First-principles data

Q: What does r2SCAN+rVV10 with HSE06 band edges give for the Ca₂SiO₄(110) [Pnma]/CaMoO₄(101) [I4₁/a] interface?
A: The hole barrier from Ca₂SiO₄ into CaMoO₄ is 1.71 eV and the electron barrier from CaMoO₄ into Ca₂SiO₄ is 2.82 eV.

Q: What does r2SCAN+rVV10 with HSE06 band edges give for the SiC(111)A [F4̄3m]/GaN(111)B [F4̄3m] interface, lattice match 4 (remark: not checked against measurements)?
A: The hole barrier from SiC into GaN is 1.17 eV and the electron barrier from GaN into SiC is 0.39 eV.
Measurements on the interface of SiC with GaN find a valence band offset of 1.02 eV (in size, on 6H-SiC, type-II) and a conduction band offset of 0.62 eV (in size, on 6H-SiC, type-II).

Task: estimate the r2SCAN+rVV10 with HSE06 band edges result for the WO₃(001) [P4/nmm]/Y₂Ti₂O₇(100) [Fd3̄m] interface.
Answer: hole barrier from WO₃ into Y₂Ti₂O₇ -1.19 eV and electron barrier from Y₂Ti₂O₇ into WO₃ -4.02 eV

Q: What does r2SCAN+rVV10 with HSE06 band edges give for the MgF₂(100) [P4₂/mnm]/Al₂O₃(100) [C2/m] interface?
A: The hole barrier from MgF₂ into Al₂O₃ is -2.79 eV and the electron barrier from Al₂O₃ into MgF₂ is 0.200 eV.

Task: estimate the r2SCAN+rVV10 with HSE06 band edges result for the Sr₂Ta₂O₇(010) [Cmcm]/YScO₃(001) [Pnma] interface.
Answer: hole barrier from Sr₂Ta₂O₇ into YScO₃ -1.93 eV and electron barrier from YScO₃ into Sr₂Ta₂O₇ -3.87 eV

Task: estimate the r2SCAN+rVV10 with HSE06 band edges result for R-3m AgScO2(01-12) on P63cm GdInO3(10-10) (remark: 4f levels left out).
Answer: hole barrier from AgScO₂ into GdInO₃ 1.10 eV and electron barrier from GdInO₃ into AgScO₂ 1.09 eV

Task: estimate the hybrid DFT (HSE06) result for the CuAlSe₂(101) [I4̄2d]/CuInS₂(101) [I4̄2d] interface, lattice match 3 (remark: this method missed its lab check).
Answer: hole barrier from CuAlSe₂ into CuInS₂ -0.36 eV and electron barrier from CuInS₂ into CuAlSe₂ 0.76 eV

Task: estimate the r2SCAN+rVV10 with HSE06 band edges result for P63/mmc Sc2O2S(0001) on Fddd Ag2SeO4(001).
Answer: hole barrier from Sc₂O₂S into Ag₂SeO₄ 0.86 eV and electron barrier from Ag₂SeO₄ into Sc₂O₂S 2.07 eV

Q: What does r2SCAN+rVV10 with HSE06 band edges give for the CdS(110) [F4̄3m]/ZnWO₄(110) [P2/c] interface?
A: The hole barrier from CdS into ZnWO₄ is 2.14 eV and the electron barrier from ZnWO₄ into CdS is -0.0995 eV.

Task: estimate the r2SCAN+rVV10 with HSE06 band edges result for the GeTe(110) [Fm3̄m]/Lu₂Ti₂O₇(110) [Fd3̄m] interface.
Answer: hole barrier from GeTe into Lu₂Ti₂O₇ 3.72 eV and electron barrier from Lu₂Ti₂O₇ into GeTe -0.27 eV

Task: estimate the r2SCAN+rVV10 with HSE06 band edges result for P63/mmc YSF(0001) on Fd-3m Si(110), fit 2.
Answer: hole barrier from YSF into Si -2.47 eV and electron barrier from Si into YSF -0.0517 eV

Task: estimate the r2SCAN+rVV10 with HSE06 band edges result for the SrZnO₂(001) [Pnma]/ZnO(0001)A [P6₃mc] interface.
Answer: hole barrier from SrZnO₂ into ZnO 0.777 eV and electron barrier from ZnO into SrZnO₂ 2.11 eV

Q: What does r2SCAN+rVV10 with HSE06 band edges give for the CdCN₂(011̄2) [R3̄m]/Al₂O₃(011̄2) [R3̄c] interface?
A: The hole barrier from CdCN₂ into Al₂O₃ is 1.81 eV and the electron barrier from Al₂O₃ into CdCN₂ is -2.79 eV.

Q: What does r2SCAN+rVV10 with HSE06 band edges give for the CsO(010) [Immm]/AlSb(110) [F4̄3m] interface?
A: The hole barrier from CsO into AlSb is 0.0828 eV and the electron barrier from AlSb into CsO is 1.76 eV.

Q: What does r2SCAN+rVV10 with HSE06 band edges give for the CaTe(100) [Fm3̄m]/Ba₃In₂O₆(001) [I4/mmm] interface?
A: The hole barrier from CaTe into Ba₃In₂O₆ is 2.08 eV and the electron barrier from Ba₃In₂O₆ into CaTe is 1.99 eV.

Q: What does hybrid DFT (HSE06) give for F-43m GaAs(110) on I-42d AgInS2(110) (remark: not checked against measurements)?
A: The hole barrier from GaAs into AgInS₂ is 0.89 eV and the electron barrier from AgInS₂ into GaAs is 0.77 eV.